DFT results

Within r2SCAN + spin-orbit coupling, Co₃Ni₄ (I4/mmm) is found to have a spin contribution to the magnetization of 1.30 T.
NiPdPt₄ (P4/mmm) was studied in r2SCAN + spin-orbit coupling, where its spin contribution to the magnetization equals 0.36 T.